First-principles data

Calculations on CaY2Te4 (Imma) (evaluated at temperature T = 300 K) with r2SCAN+rVV10 yield a frequency below which heat is carried (50%) of 37 cm-1 and a frequency below which heat is carried (90%) of 104 cm-1.
Calculations on Mn2VSe4 (C2/m) (evaluated at temperature T = 300 K) with DFT-r2SCAN yield a median free path (heat carriers) of 13 nm, a median speed (heat carriers) of 2.1 km/s and a median lifetime (heat carriers) of 5.8 ps.
Calculations on Ca3Cu6Ga2 (Im-3m) with DFT-r2SCAN yield an interband ε2 (0.5 eV) of 71, an interband ε2 (0.75 eV) of 39, an interband ε2 (1 eV) of 20, an interband ε2 (1.25 eV) of 19, an interband ε2 (1.5 eV) of 21 and an interband ε2 (2 eV) of 13.
With DFT-r2SCAN, we obtain for Sr2Ca3Sn4 (P21/c) a states at the Fermi level per eV per atom of its element (Sr 4d) of 0.55, a states at the Fermi level per eV per atom of its element (Ca 3d) of 0.55, a states at the Fermi level per eV per atom of its element (Sn 5s) of 0.006 and a states at the Fermi level per eV per atom of its element (Sn 5p) of 1.01.
Calculations on the (111) surface plane of YRh3C (Pm-3m) (terminated by half a plane of C, with YRh3 beneath) with DFT-r2SCAN yield a tensile surface stress averaged over directions of 2.0 N/m.
With r2SCAN+rVV10, we obtain for Tl3ThSb3Se8 (R-3m) an electrons per atom (filled shells, Sb 5s) of 1.9, a band centre from the valence band top (filled shells, Sb 5s) of -8.43 eV, an electrons per atom (filled shells, Sb 5p) of 2.4, an electrons per atom (filled shells, Se 4p) of 4.5 and a band centre from the valence band top (filled shells, Se 4p) of -2.64 eV.
With r2SCAN+rVV10 with HSE06 band edges, we obtain for V_Te in ZnBeTe2 (Pmn21) (2a site, fractional coordinates 0, 0.86, 0.23, growth limit where the defect forms most readily) (remark: further charges may be stable) a formation energy with Fermi level at valence band top (charge +2) of 1.39 eV, a formation energy with Fermi level at valence band top (charge +1) of 2.42 eV, a formation energy with Fermi level at valence band top (charge 0) of 2.66 eV, a formation energy with Fermi level at valence band top (charge -1) of 4.28 eV and a formation energy with Fermi level at valence band top (charge -2) of 5.78 eV.
Calculations on LaPd3Bi3 (P63/m) with r2SCAN+rVV10 yield a calculated band gap with spin-orbit coupling of 0.00 eV.
Calculations on Y4MgZn2Al (R-3m) with DFT-r2SCAN yield an absorption of a small sphere in water (400 to 700 nm) of 15 μm²/μm³ and an absorption of a small sphere in water (700 to 1350 nm) of 5.3 μm²/μm³.
With DFT-r2SCAN, we obtain for iridium-193 Mössbauer spectra of IrCu5Ga2 (Pbam) an isomer shift against Ir metal (Ir) of -0.47 mm/s.
Calculations on a vertical HfSSe/HfS2 heterostructure of monolayers with r2SCAN+rVV10 yield a binding energy of 13.8 meV/Å², a spacing of 3.36 Å and an interface dipole of -0.00449 eV.
With Stillinger-Weber (force field), we obtain for ordered Cd0.5Zn0.5Te (P-4m2) a lowest optical phonon at the zone centre (negative if imaginary) of 49.37 cm⁻¹.
Calculations on WNiRu (P21/m) with DFT-r2SCAN (remark: the magnetic order is undecided) yield a net moment of 0.09 μB/atom.
Calculations on ordered LiMg0.5Zn0.5N (R3m) with DFT (LDA) yield a mean electron mass of 0.20 m_e.
With r2SCAN+rVV10, we obtain for Pb2Br3F (C2/m) a nearest neighbours (Pb–F) of 2.48 Å and a nearest neighbours (Pb–Br) of 2.95 Å.
With DFT-r2SCAN, we obtain for Nb on Zr's site next to interstitial F in monoclinic ZrO2 (P21/c) (remark: Nb_Zr–F_i(+2) can rearrange into a lower defect; Nb_Zr–F_i(+2) is lower with its parts further apart; Nb_Zr–F_i can rearrange into a lower defect; the host may rearrange around Nb_Zr–F_i(+2); F_i(+1) can rearrange into a lower defect; F_i can rearrange into a lower defect) a binding energy (positive if they attract) (Nb_Zr(+1) + F_i(+1) → Nb_Zr–F_i(+2)) of -0.17 eV.